With r2SCAN+rVV10, we obtain for Li4Al3H3 (space group R-3m) a net magnetization of 0.00 Bohr magnetons per atom. With r²SCAN, we obtain for Li5TlO4 (space group Pmmn) a net magnetization of 0.00 Bohr magnetons per atom. Calculations on K<sub>2</sub>SnGeF<sub>6</sub> (space group R3, rhombohedral) with rev-vdW-DF2 yield a net magnetization of 0.00 Bohr magnetons per atom. Calculations on Li<sub>2</sub>TiF<sub>6</sub> (lithium hexafluorotitanate) (space group P4<sub>2</sub>/mnm, tetragonal) with r²SCAN yield a net magnetization of 0.00 Bohr magnetons per atom. Calculations on Er<sub>2</sub>CuGa<sub>6</sub> (space group Fm-3m, cubic) with GGA-PBE (remark: 4f moments left out) yield a net magnetization of 0.00 Bohr magnetons per atom. Calculations on gamma2′-AuCd with GGA-PBE yield a net magnetization of 0.00 Bohr magnetons per atom. With r2SCAN+rVV10, we obtain for antifluorite lithium selenide (space group Fm-3m, cubic) a net magnetization of 0.00 Bohr magnetons per atom. With r²SCAN, we obtain for aluminate sodalite Sr<sub>4</sub>Al<sub>6</sub>O<sub>12</sub>S a net magnetization of 0.00 Bohr magnetons per atom. Calculations on AgIn<sub>5</sub>Se<sub>8</sub> (space group P-42m, tetragonal) with r²SCAN yield a net magnetization of 0.00 Bohr magnetons per atom. With GGA-PBE, we obtain for H<sub>6</sub>Si<sub>2</sub>O (space group Imm2, orthorhombic) a net magnetization of 0.00 Bohr magnetons per atom. With r2SCAN+rVV10, we obtain for RbCuO (space group I4/mmm, tetragonal) a net magnetization of 0.00 Bohr magnetons per atom. With r²SCAN, we obtain for RbBaPaZrO<sub>6</sub> (space group P4/nmm, tetragonal) a net magnetization of 0.00 Bohr magnetons per atom.